DFT results

## Au<sub>3</sub>GaAl (space group Pmmn)
DFT (r2SCAN) results
unscreened plasma energy of free electrons: 6.43 eV
least unscreened plasma energy over polarisations: 5.53 eV
lowest plasmon: 13.52 eV
plasmonic quality −ε1/ε2 at 633 nm: 0.64
sunlight absorbed by an opaque piece: 28 %
daylight through a 10 nm film: 19 %

## Ba<sub>2</sub>YGaTe<sub>5</sub> (space group Cmc2<sub>1</sub>), Ba<sub>Y</sub>, at the chemical potential limit most favorable to the defect
r2SCAN+rVV10 with HSE06 band edges results
remark: further charges may be stable
formation energy with Fermi level at valence band top (charge +1): 2.03 eV
formation energy with Fermi level at valence band top (charge 0): 1.48 eV
formation energy with Fermi level at valence band top (charge -1): 1.61 eV

## (100)-oriented L12 FePt<sub>3</sub> surface, FePt-terminated, with 2 Pt beneath
DFT (r2SCAN) results
work function: 5.20 eV

## MgPdAgAu (space group F-43m)
DFT (r2SCAN) results
unscreened plasma energy of free electrons: 7.88 eV
plasmonic quality −ε1/ε2 at 633 nm: 1.2
sunlight absorbed by an opaque piece: 22 %
daylight through a 10 nm film: 45 %
mean interband ε2 from 800 to 2500 nm: 10

## SrCeAs2 (space group P63/mmc)
r2SCAN+rVV10 results
mean Bader basin volume (Sr): 20.5 Å³
mean Bader basin volume (Ce): 20.7 Å³
mean Bader basin volume (As): 36.1 Å³

## ZrCoRhSn (space group F-43m)
DFT (r2SCAN) results
states at the Fermi level per eV per atom of its element (Zr 4d): 0.28
states at the Fermi level per eV per atom of its element (Co 3d): 0.087
states at the Fermi level per eV per atom of its element (Rh 4d): 0.13
states at the Fermi level per eV per atom of its element (Sn 5s): 0.005
states at the Fermi level per eV per atom of its element (Sn 5p): 0.079

## (001)-oriented CsAlCl<sub>4</sub> surface (space group Pnma), Cl-terminated, with Cl and CsCl<sub>2</sub> beneath
r2SCAN+rVV10 results
surface energy: 0.14 J/m2

## NiPd14Au (space group Amm2)
DFT (r2SCAN) results
resistivity times mean free path along worst axis: 14.5 ×10⁻¹⁶ Ω m²
spin polarisation of current: 22 %

## RbMnScF<sub>6</sub> (space group P312)
hybrid DFT (HSE06) results
sizes of the largest moments within atomic spheres (Mn): 4.29 μB

## Ag<sub>4</sub>AuIn<sub>3</sub> (space group P2/m)
WC results
remark: doubtful: it includes the strain energy of another functional's geometry
formation energy: -0.04 eV/atom

## Fm-3m Au(111) on I-42m Zr3GeO8(001), fit 2
r2SCAN+rVV10 with HSE06 band edges results
remark: this method failed a lab check: a barrier's change between two metals on one substrate
electron barrier: 1.72 eV
hole barrier: 3.99 eV

## ReTe<sub>2</sub> (space group P-6m2), lattice parameters set to WTe<sub>2</sub> values
hybrid DFT (HSE06) results
remark: doubtful
largest spin moment on one atom: 1.140 μB

## C<sub>2</sub>H<sub>3</sub>CuN<sub>4</sub>S (space group P2<sub>1</sub>/c)
r2SCAN+rVV10 results
mean Bader basin volume (Cu): 13.5 Å³
mean Bader basin volume (C): 8.4 Å³
mean Bader basin volume (N): 11.6 Å³
mean Bader basin volume (H): 6.0 Å³
mean Bader basin volume (S): 21.7 Å³

## Mg<sub>2</sub>Rh<sub>3</sub>Sb (space group Cmmm), Mössbauer signal from 121Sb nuclei
DFT (r2SCAN) results
isomer shift against InSb (Sb): 3.44 mm/s
quadrupole coupling (Sb): -0.80 mm/s
field gradient Vzz (Sb): 1.82 ×10²¹ V/m²
field gradient's asymmetry (Sb): 0.79

## ordered MoTa<sub>0.5</sub>Nb<sub>0.5</sub>C<sub>2</sub> (space group Pmmm)
DFT (PBEsol) results
formation energy: -0.29 eV/atom

## PtPbSbO<sub>6</sub> (space group P312)
DFT (PBEsol) results
volume: 13.5 Å³/atom

## CaGeO<sub>3</sub> (space group R-3)
DFT (r2SCAN) results
elastic constant (C15): 30.1 GPa

## Ti3Cu4Sn4 (space group P-42m), (101) surface
DFT (r2SCAN) results
surface energy: 1.49 J/m2

## (01-12)-oriented MgMnTi<sub>2</sub>O<sub>6</sub> surface (space group R3)
DFT (r2SCAN) results
surface energy: 1.26 J/m2

## LaPt<sub>4</sub>Zn (space group F-43m)
DFT (r2SCAN) results
electrons per atom (filled shells, La 5d): 2.4
band centre from the Fermi level (filled shells, La 5d): -3.20 eV
electrons per atom (filled shells, La 4f): 0.2
band centre from the Fermi level (filled shells, La 4f): -2.12 eV
electrons per atom (filled shells, Pt 5d): 9.0
band centre from the Fermi level (filled shells, Pt 5d): -3.18 eV

## Eu3InO (space group Pm-3m), dilute As solute
r2SCAN+rVV10 results
remark: it replaces In; with a chemical potential of -1.59 eV for the replaced atom
heat of solution from its element: -3.36 eV

## K<sub>3</sub>PoF (space group Pm-3m)
r2SCAN+rVV10 results
shear modulus: 15.9 GPa
Young's modulus: 38.9 GPa
Poisson ratio: 0.22
density: 3.89 g/cm³
hydrostatic bulk modulus: 23.2 GPa
universal anisotropy index: 0.02

## Nb<sub>6</sub>FePd (space group I4/mmm)
DFT (r2SCAN) results
plasma frequency: 3.68 eV
rms Fermi velocity: 2.88 ×10⁵ m/s
resistivity times mean free path: 12.5 ×10⁻¹⁶ Ω m²
lowest plasma frequency: 3.11 eV
highest plasma frequency: 3.93 eV
resistivity times mean free path along best axis: 11.3 ×10⁻¹⁶ Ω m²

## C10H20O3S2 (space group P-1)
r2SCAN+rVV10 results
electrons per atom (filled shells, C 2p): 2.9
band centre from the valence band top (filled shells, C 2p): -5.67 eV
electrons per atom (filled shells, H 1s): 0.7
band centre from the valence band top (filled shells, H 1s): -5.67 eV
electrons per atom (filled shells, O 2p): 4.4
band centre from the valence band top (filled shells, O 2p): -4.02 eV